Computed values

With r²SCAN+D3(BJ), we obtain for In₂GaAsSb₂ (P3m1) a cell volume V of 181.5 Å³ and a number of atoms in the cell of 6.
Calculations on Cs2K2ZnP2 (R-3m) with DFT (LDA) yield a cell volume V (hexagonal axes) of 731.4 Å³ and a number of formula units Z of 3.
Calculations on Sc6PdSi2 (P-62m) with DFT-PBEsol yield a cell volume V of 178.4 Å³ and a number of formula units Z of 1.
With DFT-PBEsol, we obtain for chalcopyrite BeGeN₂ a cell volume V (Z = 4) of 147.0 Å³.
Calculations on NiIr₃Zn₄ (Im3̄m) with DFT-r2SCAN yield a cell volume V (Z = 2) of 210.6 Å³.
Calculations on AuNiTe2 (R-3m) with AM05 yield a cell volume V (hexagonal axes) of 244.7 Å³, a number of formula units Z of 3 and a volume per atom of 20.39 Å³.
With DFT-PBEsol, we obtain for Cs₂MgCoAg₂S₄ (C222) a cell volume V (20 atoms) of 504.6 Å³.
With r²SCAN+rVV10, we obtain for Li₂BiSbS₄ (P2/m) a cell volume V of 165.4 Å³ and a number of atoms in the cell of 8.